rock-salt BaO in Fm-3m by PBEsol → formation enthalpy -2.60 eV atom⁻¹; vs measured: formation enthalpy -553.5 kJ/mol, or -2.868 eV/atom
altaite (PbTe), Tm-for-Pb substitution, in the growth regime where the defect forms most readily by r2SCAN+rVV10 with HSE06 band edges (remark: further charges may be stable) → defect formation energy of the +1 charge state for E_F at the valence band edge -0.68 eV, defect formation energy of the 0 charge state for E_F at the valence band edge 0.47 eV
Bi3NbO7 in C2221, holes by HSE06 + SOC → Seebeck coefficient at 600 K and a carrier concentration of 1e+18 cm⁻³ 753 μV K⁻¹, Seebeck coefficient at 600 K and a carrier concentration of 1e+19 cm⁻³ 555 μV K⁻¹, Seebeck coefficient at 600 K and a carrier concentration of 1e+20 cm⁻³ 357 μV K⁻¹, Seebeck coefficient at 600 K and a carrier concentration of 1e+21 cm⁻³ 162 μV K⁻¹
Rh3Sb2Te2 in P21/c by r2SCAN → electronic density of states N(E_F) with SO coupling 0.40 per eV per atom
(111) Pd2Si surface in Fm-3m, 13.1 Å film by r2SCAN → mean distance to the closest neighbouring atom 2.432 Å, z_max − z_min of the slab's atomic positions 11.12 Å, closest atom–atom distance 2.406 Å
CsAsTe2 in R3m by LDA → m_e* 0.12 m_e
Mn2Sc3Si3 in Cmcm by r2SCAN → net spin moment 0.00 μ_B/atom
BaTe3O7 in P21/c by r2SCAN → mean on-site force constant Φ_ii of Ba 60 N/m, mean on-site force constant Φ_ii of Te 435 N/m, mean on-site force constant Φ_ii of O 195 N/m
Sm2B4O9 in P-1 by r2SCAN → m_e* 5.70 m_e
Os2Ca2Ge2C in C2/m by r2SCAN → average volume of calcium atoms by Bader partitioning 13.4 Å^3, average volume of osmium atoms by Bader partitioning 22.3 Å^3, average volume of germanium atoms by Bader partitioning 21.2 Å^3, average volume of carbon atoms by Bader partitioning 13.3 Å^3
CoNaKO3 in C2/c by r2SCAN+U → calculated band-gap energy 1.07 eV
Ni3Hf in R-3m, p-type transport by r2SCAN + SOC (remark: The undoped crystal's own electrons and holes change the coefficient by 10 μV/K or more up to 10²¹ per cm³ at 300 K, up to 10²¹ at 600 K and up to 10²¹ at 900 K, and the second set's often at heavier doping and lower temperature too. Those values, of which some even have their sign reversed, hang on the overlap, and on giving electrons and holes the same relaxation time. HSE06 gives these bands no gap) → peak relaxation-time-normalized power factor at 600 K 0.32 ×10¹⁰ W/(m K² s), peak relaxation-time-normalized power factor at 900 K 0.86 ×10¹⁰ W/(m K² s)
La2O2Se in P-3m1, vanadium-on-La substitution by HSE06 → trap level E_t − E_v (-1/-2) 3.15 eV, trap depth E_c − E_t (-1/-2) 0.23 eV
CaCeCu2Ge2 in P-3m1 by r2SCAN → average volume of calcium atoms by Bader partitioning 14.0 Å^3, average volume of cerium atoms by Bader partitioning 20.2 Å^3, average volume of copper atoms by Bader partitioning 18.0 Å^3, average volume of germanium atoms by Bader partitioning 25.4 Å^3
ZrSe1.939O0.061 in P-3m1, random alloy by r2SCAN+rVV10 (remark: The cell didn't keep the structure that is given, since its atoms moved up to 0.9 Å from their sites, so its values are those of a distorted form) → ΔH_mix 6.3 meV/atom, regular-solution coefficient of the mixing energy 0.320 eV per shared site, theoretical density 5.34 g/cm^3, volume in excess of the Vegard's law prediction 1.0 %
Al3MnTa2 in P63/mmc by r2SCAN → modulus of rigidity 119 GPa, Young's modulus 287 GPa
TaSc3C3O in R3m by r2SCAN → formation enthalpy -1.44 eV atom⁻¹
Ba2TeSe in R-3m, (21-34) surface, ending in Ba2TeSe over Ba2TeSe, from the bulk band edges by HSE06 → E_vac − E_VBM 4.72 eV
YWN3 in Ama2, electrons by HSE06 + SOC → Seebeck coefficient at room temperature and a carrier concentration of 1e+18 cm⁻³ -540 μV K⁻¹, Seebeck coefficient at room temperature and a carrier concentration of 1e+19 cm⁻³ -343 μV K⁻¹, Seebeck coefficient at room temperature and a carrier concentration of 1e+20 cm⁻³ -155 μV K⁻¹, Seebeck coefficient at room temperature and a carrier concentration of 1e+21 cm⁻³ -25 μV K⁻¹
HfO2 in Pca21, Mn(i) by HSE06 → trap level E_t − E_v (+1/0) 4.57 eV, trap depth E_c − E_t (+1/0) 1.51 eV, trap level E_t − E_v (0/-1) 4.64 eV, trap depth E_c − E_t (0/-1) 1.45 eV, trap level E_t − E_v (-1/-2) 5.51 eV, trap depth E_c − E_t (-1/-2) 0.57 eV
hexagonal CdSe, p-type transport by PBEsol on HSE06 bands + SOC → total density-of-states effective mass at room temperature 0.95 m_e, effective density of states (300 K) 2.3 ×10¹⁹ per cm³, modelled thermopower at room temperature for a carrier density of 1 × 10¹⁸ cm⁻³ 490 μV K⁻¹, modeled (S²σ)_max at room temperature 12 μW/(cm K²), high-frequency dielectric constant 6.30, total dielectric constant (electronic + ionic) 9.7
SnLi2MgTe4 in I-4 by PBEsol → θ_D from elastic constants 150.6 K
Zn2Ag10Sr in Fmmm by r2SCAN → ε_2^inter(3 eV) 2.5, ε_2^inter(5 eV) 4.0
NiPrGe in Pnma by r2SCAN → theoretical density 7.77 g/cm^3, D(E_F) 0.901 per eV per atom